Crystal & Symmetry & Theory & Result \\
\hline
VCu2 & P6/mmm & r²SCAN & imaginary part of the interband dielectric function at 0.5 eV 23; imaginary part of the interband dielectric function at 0.75 eV 32; imaginary part of the interband dielectric function at 1 eV 53; imaginary part of the interband dielectric function at 1.25 eV 51; imaginary part of the interband dielectric function at 1.5 eV 39; imaginary part of the interband dielectric function at 2 eV 42 \\
Cu3Ag4 & I4/mmm & r²SCAN & imaginary part of the interband dielectric function at 3 eV 5.0; imaginary part of the interband dielectric function at 5 eV 4.2 \\
SrYIn2 & P4/mmm & r²SCAN & imaginary part of the interband dielectric function at 0.5 eV 32; imaginary part of the interband dielectric function at 0.75 eV 28; imaginary part of the interband dielectric function at 1 eV 21; imaginary part of the interband dielectric function at 1.25 eV 20; imaginary part of the interband dielectric function at 1.5 eV 21; imaginary part of the interband dielectric function at 2 eV 24 \\
SrPd2SnAs & P4/nmm & r²SCAN & imaginary part of the interband dielectric function at 3 eV 6.7; imaginary part of the interband dielectric function at 5 eV 7.5 \\
Ca3Ta3NbN8 & R-3m & r²SCAN & imaginary part of the interband dielectric function at 3 eV 8.1; imaginary part of the interband dielectric function at 5 eV 4.2 \\
Sc6MnP2 & P-62m & r²SCAN & imaginary part of the interband dielectric function at 3 eV 9.3; imaginary part of the interband dielectric function at 5 eV 8.6 \\
Y2FeAu & P4/mmm & r²SCAN & imaginary part of the interband dielectric function at 3 eV 9.7; imaginary part of the interband dielectric function at 5 eV 7.9 \\
Ca2PdBi2 & C2/m & r²SCAN+rVV10 & imaginary part of the interband dielectric function at 0.5 eV 39; imaginary part of the interband dielectric function at 0.75 eV 23; imaginary part of the interband dielectric function at 1 eV 20; imaginary part of the interband dielectric function at 1.25 eV 17; imaginary part of the interband dielectric function at 1.5 eV 14; imaginary part of the interband dielectric function at 2 eV 8.5 \\
ZrSnSe4 & Pmn2_1 & r²SCAN+rVV10 & imaginary part of the interband dielectric function at 3 eV 7.3; imaginary part of the interband dielectric function at 5 eV 12 \\
SrAgZn2Ge & Imm2 & r²SCAN & imaginary part of the interband dielectric function at 3 eV 14; imaginary part of the interband dielectric function at 5 eV 5.1 \\
Sc5Mg2Pt2Ag & P4/mbm & r²SCAN & imaginary part of the interband dielectric function at 3 eV 8.0; imaginary part of the interband dielectric function at 5 eV 9.9 \\
YMg7Ag5 & Imm2 & r²SCAN & imaginary part of the interband dielectric function at 0.5 eV 159; imaginary part of the interband dielectric function at 0.75 eV 67; imaginary part of the interband dielectric function at 1 eV 32; imaginary part of the interband dielectric function at 1.25 eV 20; imaginary part of the interband dielectric function at 1.5 eV 12; imaginary part of the interband dielectric function at 2 eV 8.2 \\
CaLaIrCu & Amm2 & r²SCAN & imaginary part of the interband dielectric function at 3 eV 13; imaginary part of the interband dielectric function at 5 eV 5.6 \\
Ba2PdAuAl4 & Amm2 & r²SCAN & imaginary part of the interband dielectric function at 0.5 eV 46; imaginary part of the interband dielectric function at 0.75 eV 48; imaginary part of the interband dielectric function at 1 eV 25; imaginary part of the interband dielectric function at 1.25 eV 19; imaginary part of the interband dielectric function at 1.5 eV 13; imaginary part of the interband dielectric function at 2 eV 11 \\
Hf3Cu & P4/mmm & r²SCAN & imaginary part of the interband dielectric function at 0.5 eV 86; imaginary part of the interband dielectric function at 0.75 eV 49; imaginary part of the interband dielectric function at 1 eV 44; imaginary part of the interband dielectric function at 1.25 eV 36; imaginary part of the interband dielectric function at 1.5 eV 34; imaginary part of the interband dielectric function at 2 eV 22 \\
Ta4CoGe & P4/mcc & r²SCAN & imaginary part of the interband dielectric function at 0.5 eV 58; imaginary part of the interband dielectric function at 0.75 eV 37; imaginary part of the interband dielectric function at 1 eV 37; imaginary part of the interband dielectric function at 1.25 eV 33; imaginary part of the interband dielectric function at 1.5 eV 26; imaginary part of the interband dielectric function at 2 eV 23 \\